DFT results

| formula | space group | case | method | remark | result |
|---|---|---|---|---|---|
| LiNpNSe | R-3m | - | r²SCAN | - | energy above hull 37 meV/atom; cohesive energy 4.93 eV/atom; density 8.05 g/cm³; formation energy with spin-orbit coupling -1.623 eV/atom |
| DyPt3B | P4mm | - | r2SCAN+SOC | The undoped crystal's own electrons and holes change the coefficient by 10 μV/K or more up to 10²¹ per cm³ at 300 K, up to 10²¹ at 600 K and up to 10²¹ at 900 K, and the second set's often at heavier doping and lower temperature too. Those values, of which some even have their sign reversed, hang on the overlap, and on giving electrons and holes the same relaxation time. r2SCAN can close a real gap. In the DFT code and without spin-orbit coupling, HSE06 gives these bands no gap | undoped conductivity over relaxation time (300 K) 340 ×10¹⁸ per Ω m s; undoped conductivity over relaxation time (600 K) 340 ×10¹⁸ per Ω m s; undoped conductivity over relaxation time (900 K) 350 ×10¹⁸ per Ω m s |
| Pm-3m CoAl(100) on Fm-3m TiN(100) | - | - | r2SCAN+rVV10 | - | work of separation 3.42 J/m²; shortest distance across 1.91 Å; contact potential 1.49 eV |
| MnFeO3 | P-1 | - | r2SCAN+U | - | calculated band gap 0.80 eV |
| AlI3 | P2_1/c | - | BLYP | it relaxed far from the starting structure | lattice constant a 15.254 Å; lattice constant b 11.222 Å; lattice constant c 20.682 Å; cell angle β 111.93 degrees |
| Nb2Ru3Ge2 | R3m | - | HSE06 | - | electronic permittivity 23.3; refractive index 4.82; birefringence 0.105; reflectance below the gap 0.431; electronic polarisability 23.3 Å³ per formula unit |
| CaPb2SnCl8 | P2/m | - | r2SCAN shifted to the HSE06 gap+SOC | - | refractive index at long wavelengths 2.00; electronic permittivity 4.01; refractive index at 589 nm 2.09; birefringence at long wavelengths 0.044; birefringence at 589 nm 0.037; Abbe number 15 |
| TiAu4Zn5 | P4/mmm | - | r²SCAN | - | formation energy -0.23 eV/atom |
| Au2Zn | Cmcm | - | r²SCAN | - | reflectance (450 nm) 60 %; reflectance (550 nm) 69 %; reflectance (633 nm) 80 %; reflectance (650 nm) 82 % |
| KClF2 | P6_3/mmc | - | PET-MAD-S 1.6 (machine-learned potential) | - | formation energy -1.81 eV/atom |
| Ba3MgRe2O9 | P-3m1 | - | r²SCAN | - | formation energy -2.58 eV/atom |
| MnGe2O6 | P4_2/mnm | at 300 K | r2SCAN+U | - | lattice thermal conductivity 37 W/(m K); isotopically pure lattice thermal conductivity 39 W/(m K); lattice thermal conductivity in 100 nm grains 19 W/(m K); lattice thermal diffusivity 12 mm²/s; isochoric heat capacity 3.03 MJ/(m³ K); heat capacity weighted anharmonic linewidth percent of frequency 0.80 |
| FeIn2PuO8 | Cmmm | - | r2SCAN+U shifted to the HSE06 gap | - | calculated onset above band gap 0.02 eV; onset of direct absorption at 10 per μm 2.30 eV; efficiency of an ideal solar cell 0.5 μm thick by direct absorption 21.4 % |
| Sr2PO3N | Pnma | hydrogen interstitial (H_i) | HSE06 | - | transition level above valence band (+1/-1) 3.44 eV; transition level below conduction band (+1/-1) 1.81 eV |
| Eu2Ir2GeC | Immm | - | r²SCAN | - | width of hyperbolic range 0.00 eV; mean interband ε2 from 800 to 2500 nm 28 |
| La2NiRh2Si3 | Amm2 | - | HSE06 | - | calculated band gap 0.00 eV |